DFT results

AcCd (Pm-3m) was studied in r²SCAN, where its actinium site moment equals 0.10 Bohr magnetons.

A slab cut parallel to the (110) plane of WNi₂ (parent-cubic {111} orientation, thickness of about 11 Å, with replacement of the outermost nickel by palladium) was studied in HSE, where its density of states N(E) averaged over approximately EF ± 0.2 eV equals 0.446 states/eV per atom.

Within GGA-PBEsol, RbK2TiCl6 (R-3) is found to have an arithmetic mean of the Voigt and Reuss shear moduli of 5.99 GPa, a Young's modulus E in the Hill approximation of 16.05 GPa, a second-order elastic constant C11 of 30.36 GPa, a second-order elastic constant C12 of 15.23 GPa, a second-order elastic constant C13 of 10.49 GPa and a second-order elastic constant C33 of 21.49 GPa.

Cu₄Fe₂O₅ (C2, No. 5) was studied in HSE, where its calculated minimum direct band gap equals 2.29 eV, its calculated density equals 4.67 g cm⁻³ and its formation energy ΔEcp relative to the most competing phases equals 75 meV atom⁻¹.